Simulation summary

| Formula | Space group | Theory | Result |
|---|---|---|---|
| CuAgLa$_2$ | P4/mmm | r²SCAN+SOC | unit cell volume 103.5 Å³; number of formula units Z 1 |
| Sn3Si5 | P-43m | DFT (PBEsol) | unit-cell volume 200.2 Å³; number of atoms in the cell 8 |
| LiBaTeF | P4/nmm | r2SCAN meta-GGA | unit cell volume (Z = 2) 198.0 Å³; volume per atom 24.75 Å³ |
| Ag$_3$RhLa$_4$ | Pmm2 | PET-OMat-S (machine-learned potential) | unit cell volume 222.4 Å³; number of atoms in the cell 8 |
| GaScO$_2$ | P2$_1$/c | r2SCAN meta-GGA | unit cell volume 427.5 Å³; number of atoms in the cell 32; volume per atom 13.36 Å³ |
| NbNa$_3$Se$_4$ | I-43m | TPSSh | volume of the unit cell 415.6 Å³; number of formula units Z 2 |
| PdV$_2$Ta$_6$ | Immm | HSE06 hybrid DFT | unit cell volume 299.4 Å³; number of atoms in the cell 18; volume per atom 16.63 Å³ |
| TiCaTeO$_6$ | P312 | HSEsol | cell volume (9 atoms) 112.6 Å³ |
| VBaNaF$_6$ | P312 | DFT (PBEsol) | conventional cell volume 147.4 Å³; number of atoms in the cell 9 |
| IrZrP | P-62m | DFT (PBEsol) | cell volume V (Z = 3) 136.5 Å³ |
| In3BN4 | P3m1 | GFN1-xTB (tight binding) | volume of the unit cell 115.2 Å³; number of formula units Z 1; volume per atom 14.39 Å³ |
| GeSi$_7$ | P-4m2 | DFT (PBEsol) | unit cell volume 162.5 Å³; number of atoms in the cell 8 |
| Be5Au | F-43m | DFT (PBEsol) | unit cell volume (Z = 4) 224.1 Å³ |
| V$_2$ScH$_7$ | P4/nmm | r2SCAN meta-GGA | cell volume 133.2 Å³; number of atoms in the cell 20 |
| BeNbC | P-6m2 | r2SCAN meta-GGA | unit cell volume (Z = 1) 28.14 Å³; volume per atom 9.380 Å³ |
| Al$_3$Cu | P-3m1 | DFT (PBEsol) | unit-cell volume 59.02 Å³; number of atoms in the cell 4 |
| GaAl3P2Sb2 | Cm | r2SCAN meta-GGA | unit cell volume 393.9 Å³; number of formula units Z 2; volume per atom 24.62 Å³ |
| SrCu3Si2 | P63/mmc | DFT (PBEsol) | volume of the unit cell 197.6 Å³; number of atoms in the cell 12 |
| Sc$_4$C$_3$ | R-3m | DFT (PBEsol) | unit-cell volume (hexagonal axes, Z = 3) 328.8 Å³ |
| SnRuBa$_2$O$_6$ | P4/mmm | PET-OMat-S (machine-learned potential) | unit cell volume (10 atoms) 140.5 Å³ |
| Ga$_5$NAs$_4$ | R3m | BEEF-vdW | volume of the unit cell (hexagonal axes) 651.6 Å³; number of atoms in the cell 30 |
| Pt | - | r2SCAN meta-GGA | unit cell volume 61.32 Å³; number of atoms in the cell 4; volume per atom 15.33 Å³ |
| Ag$_4$ScCa$_2$Ge$_3$ | P-4m2 | SCAN+rVV10 | volume of the unit cell 205.2 Å³; number of atoms in the cell 10; volume per atom 20.52 Å³ |
| Ba3Sr3Pb2SbGe3 | C2 | r2SCAN meta-GGA | volume of the conventional unit cell 836.8 Å³; number of atoms in the cell 24 |